## BaPd (space group Cmcm)
r²SCAN+rVV10 results
unit-cell volume: 238.2 Å³
number of formula units Z: 4
volume per atom: 29.77 Å³

## NiSiV (space group P63/mmc)
DFT (r2SCAN) results
unit-cell volume (Z = 2): 70.84 Å³
volume per atom: 11.81 Å³

## CoGeNS2 (space group C2/m)
r²SCAN+rVV10 results
unit-cell volume (Z = 8): 681.6 Å³

## BO20P5Sr6 (space group I-4c2)
DFT (r2SCAN) results
unit-cell volume: 1821 Å³
number of atoms in the cell: 128

## LiLa2Rh4P3 (space group P-4m2)
DFT (r2SCAN) results
unit-cell volume (10 atoms): 167.2 Å³

## Co3Fe5Pd2 (space group P4/mmm)
DFT (PBEsol) results
unit-cell volume (Z = 1): 119.0 Å³
volume per atom: 11.90 Å³

## HgSeTeZn (space group P3m1)
PET-OMAD-S (machine-learned potential) results
unit-cell volume (4 atoms): 113.2 Å³
volume per atom: 28.29 Å³

## Sr (space group Im-3m)
DFT-LDA results
unit-cell volume (2 atoms): 95.28 Å³

## Sc4Se3Te3 (space group P2/m)
PBE+D3(BJ) results
unit-cell volume: 259.3 Å³
number of formula units Z: 1

## CSc2Se (space group R3m)
PET-OMAD-S (machine-learned potential) results
unit-cell volume (hexagonal axes): 247.5 Å³
number of atoms in the cell: 12

## CoNiSi4 (space group R-3m)
DFT (PBE) results
unit-cell volume (hexagonal axes, Z = 3): 233.9 Å³
volume per atom: 12.99 Å³

## Al16Rh7Sc6 (space group Fm-3m)
r²SCAN+rVV10 results
unit-cell volume (116 atoms): 1850 Å³
volume per atom: 15.95 Å³

## CPt3Te (space group P21)
r²SCAN+rVV10 results
unit-cell volume: 699.2 Å³
number of formula units Z: 8

## BiHfZn (space group I4/mmm)
hybrid DFT (HSE06) results
unit-cell volume: 270.6 Å³
number of atoms in the cell: 12

## zinc-blende InP (space group F-43m)
PBEsol+D3(BJ) results
unit-cell volume: 197.1 Å³
number of atoms in the cell: 8
volume per atom: 24.64 Å³

## Ga12Mo (space group Im-3)
PET-OMat-S (machine-learned potential) results
unit-cell volume (Z = 2): 458.7 Å³
volume per atom: 17.64 Å³

## Zn2Ga5Al2 (space group P-1)
DFT (r2SCAN) results
unit-cell volume: 157.0 Å³
number of atoms in the cell: 9

## TlVOBr3Cl (space group P1)
DFT-LDA results
unit-cell volume (7 atoms): 157.3 Å³

## Pd3PtTi2 (space group Cmmm)
DFT (r2SCAN) results
unit-cell volume: 181.2 Å³
number of atoms in the cell: 12

## HfN3NbRu (space group P312)
optB86b-vdW results
unit-cell volume: 130.5 Å³
number of atoms in the cell: 12

## SrCu3Sn4O12 (space group Im-3)
r²SCAN+U results
unit-cell volume (40 atoms): 456.0 Å³
volume per atom: 11.40 Å³

## As7Pa3Y4 (space group I4/mmm)
DFT (r2SCAN) results
unit-cell volume: 684.6 Å³
number of formula units Z: 2
volume per atom: 24.45 Å³

## CHf3N2 (space group C2/m)
SevenNet-0 (machine-learned potential) results
unit-cell volume: 143.7 Å³
number of atoms in the cell: 12

## AlCo3Tc2 (space group Cmmm)
DFT (r2SCAN) results
unit-cell volume: 151.3 Å³
number of formula units Z: 2

## BiCaLaO6Sr (space group Pc)
r²SCAN+rVV10 results
unit-cell volume (20 atoms): 294.8 Å³
volume per atom: 14.74 Å³

## Au2HfZn (space group Fm-3m)
PET-OMAD-S (machine-learned potential) results
unit-cell volume: 273.6 Å³
number of formula units Z: 4

## Cu3Ti2 (space group I4/mmm)
DFT (r2SCAN) results
remark: doubtful
unit-cell volume: 136.5 Å³
number of formula units Z: 2

## In2H2I3Br (space group Fmm2)
PET-OMat-S (machine-learned potential) results
unit-cell volume: 1085 Å³
number of formula units Z: 4
volume per atom: 33.91 Å³

## CTa2 (space group R-3m)
DFT (PBEsol) results
unit-cell volume (hexagonal axes, Z = 3): 123.4 Å³

## In4GaP3As2 (space group P1)
PBE+D3(BJ) results
unit-cell volume: 257.7 Å³
number of formula units Z: 1

## AuBe7Si (space group P-3m1)
DFT (r2SCAN) results
unit-cell volume: 174.8 Å³
number of atoms in the cell: 18

## Bi2Se2Te (space group Cm)
r²SCAN+D3(BJ) results
unit-cell volume (Z = 2): 309.0 Å³